First-principles data

1. Rb2MgTe2 (space group Ibam): r²SCAN+rVV10 E above hull 0.0 meV/atom, cohesive energy per atom 2.94 eV/atom, crystal density 3.73 g/cm3, heat of formation with spin-orbit effects included -1.239 eV/atom
2. BaH2Cl4 (space group Fddd): r²SCAN+rVV10 E above hull 56 meV/atom, cohesive energy per atom 3.34 eV/atom, crystal density 2.69 g/cm3
3. C12H20OS4 (space group P-1): r²SCAN+rVV10 E above hull 139 meV/atom, cohesive energy per atom 4.28 eV/atom, crystal density 1.46 g/cm3
4. CaLa2S2F4 (space group I4/mmm): r2SCAN E above hull 5 meV/atom, cohesive energy per atom 5.87 eV/atom, crystal density 4.90 g/cm3
5. Fr2AgCmBr6 (space group Fm-3m): r²SCAN+rVV10 E above hull 0.0 meV/atom, crystal density 5.90 g/cm3, net magnetic moment 0.00 μB per formula unit, heat of formation with spin-orbit effects included -1.745 eV/atom
6. ordered Sr0.5Ca0.5AgBi (space group P3m1): r²SCAN+rVV10 E above hull 3 meV/atom, cohesive energy per atom 3.28 eV/atom, crystal density 7.67 g/cm3, heat of formation with spin-orbit effects included -0.656 eV/atom
7. BaNb2V2O11 (space group R-3m): r2SCAN E above hull 0.0 meV/atom, cohesive energy per atom 6.35 eV/atom, crystal density 3.96 g/cm3
8. FrCeCl5 (space group Immm): r²SCAN+U E above hull 41 meV/atom, crystal density 3.65 g/cm3
9. Na2CaFeO4 (space group I-4): r²SCAN+U E above hull 91 meV/atom, crystal density 3.18 g/cm3
10. La6PtN4 (space group Cmcm): r2SCAN E above hull 33 meV/atom, cohesive energy per atom 5.74 eV/atom, crystal density 7.71 g/cm3, heat of formation with spin-orbit effects included -1.331 eV/atom
11. Ca(O2)Cl2 (space group C2/m): r²SCAN+rVV10 E above hull 25 meV/atom, cohesive energy per atom 3.79 eV/atom, crystal density 2.02 g/cm3 [expt.: Ca(O2)Cl2 (phase not stated): density = 2.35 g/cm³ (298 K)]
12. Sr5Al10Si14O48 (space group P1): r2SCAN E above hull 35 meV/atom, cohesive energy per atom 6.40 eV/atom, crystal density 2.96 g/cm3
13. Ta2O3(TeO3)2 (space group P21/c): r2SCAN E above hull 0.0 meV/atom, cohesive energy per atom 5.71 eV/atom, crystal density 6.51 g/cm3, heat of formation with spin-orbit effects included -2.164 eV/atom
14. barium manganese fluoride (space group I41/amd): r²SCAN+U E above hull 103 meV/atom, crystal density 3.71 g/cm3 [expt.: BaMnF4 (Cmc21): density = 4.59 g/cm³]
15. Cs2Ca2US6 (space group C2/m): r²SCAN+rVV10 E above hull 35 meV/atom, cohesive energy per atom 4.61 eV/atom, crystal density 3.79 g/cm3, heat of formation with spin-orbit effects included -1.862 eV/atom
16. ordered Cs0.5Rb1.5InI3 (space group C2/m): r²SCAN+rVV10 E above hull 46 meV/atom, cohesive energy per atom 2.72 eV/atom, crystal density 4.02 g/cm3, heat of formation with spin-orbit effects included -1.269 eV/atom